First-principles data

MoSr3O6 (P21/c, monoclinic), Nb_Mo / r²SCAN with HSE06 band edges / classical barrier for nonradiative electron capture in the 0 charge state: 0.21 eV / PL band maximum ħω_max for radiative capture of a CBM electron in charge state 0: 0.91 eV
FeCoRuAl (F-43m) / DFT (r2SCAN) / N(EF): 0.58 per eV per atom
wurtzite boron monophosphide, Mn_B, 1 out of 36 / DD-r²SCANH / calculated maximum gap around the Fermi energy: 0.516 eV / calculated gap between the highest occupied and lowest unoccupied levels: 0.000 eV / M_tot per cell: 4 μ_B / maximum atom-resolved spin moment: 3.623 μ_B [measured: undoped BP (F-43m): band gap = 2.1 eV]
MnTe2S6 (C2/m, monoclinic), absolute temperature 300 K / r²SCAN+rVV10 / κL,a: 0.87 W/(m·K) / b-direction phonon thermal conductivity kph: 7.5 W/(m·K) / lattice part of the thermal conductivity along c: 1.4 W/(m·K)
chalcopyrite zinc germanium diarsenide / optB88-vdW / bulk modulus: 60 GPa
GaFe14Si (P4/mmm, tetragonal) / DFT (r2SCAN) / average partial charge on iron by Bader partitioning: 0.03 e / average partial charge on gallium by Bader partitioning: -0.09 e / average partial charge on silicon by Bader partitioning: -0.38 e
Pt3ZrCa2Ge4 (P-4m2, tetragonal) / DFT (r2SCAN) / plasma energy: 3.59 eV / vF,rms: 5.11 ×10⁵ m/s / ρ0 × λ: 20.4 ×10⁻¹⁶ Ω m² / ħω_p,min: 1.79 eV / ħω_p (max): 4.20 eV / resistivity × MFP along the best axis: 15.1 ×10⁻¹⁶ Ω m²
Fe2Pd3Pt2Ni (Amm2) / PBEsol+SOC / net magnetic moment μ: 0.95 Bohr magnetons per atom
4H-SiC (P63mc), O on C's site next to P on C's site / hybrid DFT (HSE06) / (3+/+) CTL above the VBM: 1.26 eV / (3+/+) CTL below the CBM: 1.88 eV
L12 Pt3Cr, dilute-limit Sb incorporation / DFT (r2SCAN) (remark: it replaces Cr; with a chemical potential of -1.19 eV for the replaced atom) / solution energy relative to the elemental solute: -0.42 eV
InAgLa (P-6m2, hexagonal) / DFT (r2SCAN) / ratio of absorption cross-section to particle volume for a small sphere suspended in water at wavelengths of 400 to 700 nm: 22 μm²/μm³ / ratio of absorption cross-section to particle volume for a small sphere suspended in water at wavelengths of 700 to 1350 nm: 5.5 μm²/μm³
CuAg2AsSe4 (I-4, tetragonal), negative charge carriers (e⁻) / r²SCAN + SOC (remark: The undoped crystal's own electrons and holes change the coefficient by 10 μV/K or more up to 10¹⁹ per cm³ at 300 K, up to 10²⁰ at 600 K and up to 10²⁰ at 900 K, and the second set's often at heavier doping and lower temperature too. Those values hang on the gap, and on giving electrons and holes the same relaxation time. r2SCAN can close a real gap. HSE06 gives these bands a gap of 0.41 eV) / thermoelectric power (TEP) at 900 K with doping of 1e+18 per cubic centimetre: -2 uV/K / thermoelectric power (TEP) at 900 K with doping of 1e+19 per cubic centimetre: -13 uV/K / thermoelectric power (TEP) at 900 K with doping of 1e+20 per cubic centimetre: -93 uV/K / thermoelectric power (TEP) at 900 K with doping of 1e+21 per cubic centimetre: -91 uV/K